crystal, space group, case, theory, remark, result
Ba2P2Se6, R-3, -, r²SCAN+rVV10, -, minimum phosphorus–selenium bond distance d_min 2.17 Å; minimum barium–selenium bond distance d_min 3.37 Å
α-PbAlO(BO3), -, -, B3LYP, -, computed VBM–CBM gap 4.71 eV
ordered Ba0.1875Ca0.8125, Amm2, -, DFT (r2SCAN), -, plasma frequency ωp 1.59 eV; √⟨v_F²⟩ 2.23 ×10⁵ m/s; λ × ρ0 46.7 ×10⁻¹⁶ Ω m²; smallest intraband plasma frequency 1.51 eV; maximum plasma frequency 1.64 eV; product of resistivity and electron mean free path along the most favourable axis 44.4 ×10⁻¹⁶ Ω m²
Na2HgIn2Br6, C2/m, -, r²SCAN+rVV10, -, conduction-band effective mass along b 0.50 m0; effective mass of electrons normal to the (100) plane 0.58 m0; electron effective mass along the c axis 0.78 m0
V(CO3)2, P21/c, 600 K, r²SCAN+U, -, κph ∥ a 2.6 W/m·K; κL along b 0.99 W/m·K; κ_lat (c axis) 2.3 W/m·K
Ba2AuGa3Al4, P-4m2, -, DFT (r2SCAN), -, bulk elastic modulus 59 GPa
Zr2Ti3Bi2, C2/m, -, DFT (r2SCAN), -, volume scaling exponent of the magnetic moment 1.75; bulk modulus 92.4 GPa
Nb2MoCr, P4/mmm, -, DFT (r2SCAN), -, 4d-projected local density of states at the Fermi level per eV per niobium atom 0.51; 4d-projected local density of states at the Fermi level per eV per molybdenum atom 0.62; 3d-projected local density of states at the Fermi level per eV per chromium atom 0.99
amorphous 39.3Al2O3-57.1SiO2-3.6B2O3 (mol%), -, -, r²SCAN+rVV10, a learned potential made the glass, specific heat capacity in the harmonic approximation at 500 K 1.00 kJ/(kg K); specific heat capacity in the harmonic approximation at 600 K 1.06 kJ/(kg K)
Sr2Hf3O8, C2/m, Li on Sr's site, DD-RSH-CAM, -, trap level Et − Ev (+1/0) 1.80 eV; trap depth Ec − Et (+1/0) 5.84 eV; trap level Et − Ev (0/-1) 2.24 eV; trap depth Ec − Et (0/-1) 5.39 eV
InSbS3, P21/m, -, "AMSET without the carriers' screening of phonons (r²SCAN's bands fitted to HSE06's, with spin-orbit coupling)", -, "relative contribution of polar optical phonons to electron scattering in the pure crystal at 600 K 95 %; ratio of the maximum n-type power factor along the best axis to the worst-axis power factor at the same carrier concentration (AMSET, 600 K) 20.1; n-type PF_max at 600 K (AMSET, best axis) 13.8 μW/(cm K²); AMSET n-type conductivity at 600 K for n = 10¹⁹ cm⁻³ 33 S/cm; electron mobility at n = 10¹⁹ cm⁻³ and 600 K (AMSET) 21 cm2/V·s"
Mg2TeSe, P3m1, -, r²SCAN+rVV10 and r²SCAN, -, strongest IR peak position 259 cm⁻¹; IIR of the strongest band 452 km/mol; infrared intensity sum 1108 km/mol; max. polar LO freq. 327 cm⁻¹
ScPd9Cu2, P4/mmm, -, DFT (r2SCAN), -, resistivity–mean free path product along the worst axis 13.9 ×10⁻¹⁶ Ω m²
MgAl2TeO6, C2/c, -, DFT (r2SCAN), -, avg. on-site spring constant k of Mg 155 N/m; avg. on-site spring constant k of Al 436 N/m; avg. on-site spring constant k of Te 380 N/m; avg. on-site spring constant k of O 253 N/m
hexagonal perovskite Ba3MgRu2O9, -, -, DFT (r2SCAN), -, net magnetization 0.00 μB/atom
Ir2In2B, C2/m, -, MACE-MPA-0 (machine-learned potential), -, volume per atom 16.2 Å³ per atom
Nb2PtPd, I4/mmm, -, PET-OMat-S (machine-learned potential), -, E_f -0.47 eV per atom
ThCr2Si2-type ScCo2Si2, -, -, DFT (r2SCAN), -, spectral width of the hyperbolic regime 0.00 eV; interband ε2 averaged over 800–2500 nm 32
Cu3O2(BO3), P21/c, -, r²SCAN+U+rVV10, -, E_f -1.25 eV per atom
chalcopyrite CuGaSe2, -, "F dopant on a Se site (FSe), in the growth environment that most promotes this defect", r²SCAN with HSE06 band edges, -, midgap formation energy 1.63 eV
Ba2CeUO6, I4/m, -, r²SCAN+U shifted to the HSE06 gap, -, static refractive index n(0) 1.96; electronic dielectric constant 3.85; refractive index at a wavelength of 589 nm 2.00; zero-frequency electronic birefringence Δn(0) 0.032; optical birefringence at 589 nm 0.034; Abbe number (νd) 36
TlBS2, R-3m, -, DFT (r2SCAN), -, "single-axis rms displacement u_rms (Tl, 298 K) 0.174 Å; single-axis rms displacement u_rms (B, 298 K) 0.115 Å; single-axis rms displacement u_rms (S, 298 K) 0.120 Å"
Fe4CuZn4, I4/mmm, -, DFT (r2SCAN), -, resistivity–mean free path product along the worst axis 13.0 ×10⁻¹⁶ Ω m²; current spin polarization 65 %
ordered In2.5Ga0.5S4, I-4, +2% [110] uniaxial strain, DFT (PBEsol), -, computed VBM–CBM gap 0.00 eV
Mg3Co2Ga7, C2/c, -, DFT (r2SCAN), -, plasma frequency ωp 3.20 eV; √⟨v_F²⟩ 4.02 ×10⁵ m/s; λ × ρ0 20.9 ×10⁻¹⁶ Ω m²; smallest intraband plasma frequency 2.10 eV; maximum plasma frequency 3.86 eV; product of resistivity and electron mean free path along the most favourable axis 15.7 ×10⁻¹⁶ Ω m²
Sc4RhIr2, R-3m, -, DFT (r2SCAN), -, "plasma frequency 3.7 eV; vF,rms 0.41 ×10⁶ m/s; Allen–Dynes logarithmically averaged phonon energy 16 meV; coupling-weighted RMS phonon energy 21 meV; product λ⟨ω²⟩ of electron-phonon coupling strength and mean-square phonon energy 120 meV²; median phonon energy weighted by α²F(ω)/ω 17 meV"
CaTiIrIn, F-43m, -, N12, doubtful, average ε∞ 26.81; directionally averaged long-wavelength refractive index 5.177
Ag2CdBr2Cl2, Pmn21, -, hybrid DFT (HSE06), -, computed direct gap Eg^dir 2.91 eV; computed band gap including spin-orbit coupling 2.86 eV
Co2NiAl, P4/mmm, -, DFT-LDA, -, volume per atom 10.6 Å³ per atom
HfCoNiGa, F-43m, -, DFT (r2SCAN), -, "ε″ (interband, 0.5 eV) 8.0; ε″ (interband, 0.75 eV) 7.3; ε″ (interband, 1 eV) 12; ε″ (interband, 1.25 eV) 15; ε″ (interband, 1.5 eV) 16; ε″ (interband, 2 eV) 32"
Li2DyTmSe4, P2/m, -, r²SCAN shifted to the HSE06 gap, -, refractive index along a* (λ = 589 nm) 2.53; index of refraction for b-polarized light (589 nm) 2.68; index of refraction along c at a wavelength of 589 nm 2.69
Cr7TiO12, P1, -, r²SCAN+U, -, magnetic moment on the titanium atom -0.62 Bohr magnetons